Computed values

## iridarsenite (IrAs2) (P2_1/c)
RPBE results
unit cell volume: 220.0 Å³
number of formula units Z: 4

## Rb2ZnO2 (Ibam)
r2SCANh results
unit cell volume (Z = 4): 373.7 Å³

## calcium zinc phosphide (Ca3Zn2P4) (C2/m)
r2SCAN+D3(BJ)-ATM results
unit cell volume: 359.6 Å³
number of atoms in the cell: 18

## yttrium boride (YB6) (Pm-3m)
HSE06 results
unit cell volume: 68.01 Å³
number of atoms in the cell: 7
volume per atom: 9.715 Å³

## bismuth sulfide (BiS2) (P2_1)
rVV10 results
unit cell volume: 300.4 Å³
number of atoms in the cell: 12

## Pd8SeS (P-4)
SevenNet-l3i5 (machine-learned potential) results
unit cell volume (10 atoms): 157.9 Å³

## ScAgZn11 intermetallic (C2/m)
r2SCAN results
unit cell volume: 391.8 Å³
number of atoms in the cell: 26

## rock-salt NaF
r2SCAN results
unit cell volume (8 atoms): 97.04 Å³

## ordered Ge0.5Sn0.5O2 (F-43m)
PBE results
unit cell volume (24 atoms): 602.7 Å³

## barium bismuth niobium oxide (Ba2BiNbO6) (C2/m)
r2SCAN results
unit cell volume (20 atoms): 315.5 Å³

## Fe3Si (Fm-3m)
PBEsol results
unit cell volume: 169.2 Å³
number of formula units Z: 4
volume per atom: 10.57 Å³

## sodium copper antimonide (NaCu4Sb2) (R-3m)
r2SCAN results
unit cell volume (hexagonal axes): 395.9 Å³
number of atoms in the cell: 21